Calculated properties

## Hf3Si2N (P-3m1)
HSE06 results
remark: doubtful: it relaxed to a cell whose proportions differ from the given one's by over 8%
unit cell volume: 97.84 Å³
number of formula units Z: 1

## InGa3Al2N6 (Cm)
PET-MAD-S 1.6 (machine-learned potential) results
unit-cell volume (24 atoms): 280.6 Å³
volume per atom: 11.69 Å³

## lithium tungsten oxide (Fd-3m)
PBEsol results
cell volume V: 603.1 Å³
number of atoms in the cell: 56

## FeTaS4 (Cmmm)
MACE-MPA-0 (machine-learned potential) results
unit-cell volume: 213.2 Å³
number of formula units Z: 2

## Ca4Zn3In (Fmmm)
PET-MAD-S 1.6 (machine-learned potential) results
remark: doubtful
unit cell volume: 817.5 Å³
number of formula units Z: 4
volume per atom: 25.55 Å³

## Ta2Sn3Te10 (P-3m1)
BEEF-vdW results
volume of the conventional unit cell (15 atoms): 485.9 Å³

## Ag37Bi2 (C2/m)
r2SCAN results
unit cell volume: 1416 Å³
number of formula units Z: 2

## LaCu2Al4 (Pnma)
r2SCAN results
unit cell volume: 497.0 Å³
number of atoms in the cell: 28
volume per atom: 17.75 Å³

## BiCuP2S6 (R-3)
r2SCAN+rVV10 results
conventional cell volume (hexagonal axes, 60 atoms): 1334 Å³
volume per atom: 22.23 Å³

## TiPd (P4/nmm)
r2SCAN+SOC results
cell volume V (4 atoms): 62.81 Å³

## Bi3SbS2Se4 (Pm)
r2SCAN+D3(BJ) results
conventional cell volume (10 atoms): 276.1 Å³

## Cr2ReSi6 (I4/mmm)
r2SCAN results
unit cell volume: 217.8 Å³
number of formula units Z: 2

## Ag2ZnGeS2Se2 (Fmm2)
HSE06 results
volume of the unit cell: 747.4 Å³
number of formula units Z: 4
volume per atom: 23.36 Å³

## TiW2 (P63/mmc)
EAM (force field) results
cell volume: 218.4 Å³
number of atoms in the cell: 12
volume per atom: 18.20 Å³

## Ra2ZrSnO6 (Fm-3m)
r2SCAN results
unit cell volume: 596.8 Å³
number of formula units Z: 4
volume per atom: 14.92 Å³

## HgCdS2 (I-42d)
r2SCAN+rVV10 results
unit cell volume (16 atoms): 405.0 Å³

## Mn2Ga6P (Pmm2)
r2SCAN results
unit cell volume: 1215 Å³
number of formula units Z: 8

## Pr2SiO4(CN2) (P-1)
r2SCAN results
unit cell volume: 272.0 Å³
number of atoms in the cell: 20

## cubic aluminum arsenide
PBE results
volume of the unit cell (8 atoms): 188.7 Å³

## Sc3PtZn2 (P-3m1)
HSE06 results
unit cell volume: 109.7 Å³
number of formula units Z: 1

## WPt3 (I4/mmm)
MACE-MPA-0 (machine-learned potential) results
unit cell volume (Z = 2): 124.2 Å³
volume per atom: 15.53 Å³

## ordered MgGe0.5Si0.5N2 (P2_1)
PET-OMat-S (machine-learned potential) results
volume of the conventional unit cell: 183.1 Å³
number of atoms in the cell: 16
volume per atom: 11.44 Å³

## Ge3Sn (R-3m)
PBEsol results
unit cell volume (hexagonal axes): 617.5 Å³
number of formula units Z: 6

## MgZrCu4 (F-43m)
mBEEF results
volume of the conventional unit cell: 340.8 Å³
number of atoms in the cell: 24
volume per atom: 14.20 Å³

## erbium metal (P6_3/mmc)
r2SCAN+D3 results
conventional cell volume (2 atoms): 60.98 Å³

## Al2Cu3Ge (R-3m)
SG4 results
cell volume (hexagonal axes): 247.0 Å³
number of formula units Z: 3

## Y2PtI2 (P-3m1)
PBE results
volume of the conventional unit cell (Z = 1): 174.5 Å³
volume per atom: 34.91 Å³

## ordered TaTiGe0.5Si0.5 (P4mm)
PBEsol results
unit-cell volume: 93.27 Å³
number of atoms in the cell: 6
volume per atom: 15.54 Å³

## N-phase sodium niobium oxide
r2SCAN results
volume of the conventional unit cell (hexagonal axes, Z = 6): 359.1 Å³
volume per atom: 11.97 Å³

## Fe2MnPdNi4 (P4/mmm)
r2SCAN results
volume of the unit cell (Z = 1): 95.65 Å³

## Tl3InP2As2 (C2)
r2SCAN results
unit cell volume (16 atoms): 457.7 Å³

## InCuO (Cmme)
PBE results
unit-cell volume (Z = 4): 222.5 Å³